Computed values

N incorporated on the O sublattice next to a F interstitial (N_O–F_i) in m-hafnium dioxide was studied in HSE06 (remark: N_O–F_i(+4) can rearrange into a lower defect; the host may rearrange around N_O–F_i(+4); N_O–F_i can rearrange into a lower defect; shallow levels aren't counted), where its max. stable charge state equals 4 e.
Within r2SCAN, holes trapped by the film itself in a-InGaZnO (atomic ratio In:Ga:Zn:O = 14.3:14.3:14.3:57.1) (site-to-site average) (remark: the same calculation in HSE06 failed its lab check; a learned potential made the glass) is found to have a transition level ε(2+/+) measured from the VBM of 0.00 eV, a transition level ε(+/0) measured from the VBM of -0.07 eV and a transition level ε(2+/0) measured from the VBM of -0.03 eV.
NaCu6InO8 (Pm-3) was studied in r2SCAN shifted to the HSE06 gap, where its α_direct at λ = 589 nm equals 0.00 per μm and its limiting efficiency of a 0.5-micrometre-thick solar cell based on the direct absorption spectrum equals 5.7 %.
La6Ge2SeS3 (C2/m) was studied in r2SCAN+rVV10, where its reflectance at a wavelength of 450 nm equals 28 %, its reflectance at a wavelength of 550 nm equals 27 %, its reflectance at a wavelength of 633 nm equals 31 % and its reflectance at a wavelength of 650 nm equals 31 %.